Q: What does r²SCAN+rVV10 give for LiCrVSe3 in R-3?
A: The unit cell volume (hexagonal axes) is 644.8 Å³ and the number of formula units Z is 6.

Q: What does DFT-PBEsol give for SrMg₂Li₆ in Immm?
A: The unit cell volume (Z = 2) is 448.9 Å³.